Simulation summary

r²SCAN predicts that Ag2CdSiTe2Se2 [C2] has a unit cell volume (16 atoms) of 455.4 Å³.
r²SCAN predicts that NaInP [P-1] has a unit cell volume of 151.2 Å³, a number of formula units Z of 2 and a volume per atom of 25.19 Å³.
GGA-PBEsol predicts that Nb2TiC3 [P-3m1] has a unit cell volume of 63.96 Å³ and a number of atoms in the cell of 6.
GGA-PBEsol gives CsK4LiBi2 [P3m1] a volume of the conventional unit cell of 341.4 Å³ and a number of formula units Z of 1.
rev-vdW-DF2 predicts that TiPt3S8 [P-3m1] has a volume of the conventional unit cell (Z = 1) of 223.4 Å³.
r²SCAN+D3(BJ) gives AlGa3S4F4 [P3m1] a volume of the unit cell of 229.0 Å³ and a number of formula units Z of 1.
MACE-MPA-0 (machine-learned potential) predicts that MnCo5P [P4/mmm] has a cell volume V (7 atoms) of 78.11 Å³ and a volume per atom of 11.16 Å³.
MACE-MPA-0 (machine-learned potential) predicts that SrAu2Se4 [I41/a] has a cell volume (28 atoms) of 760.9 Å³ and a volume per atom of 27.17 Å³.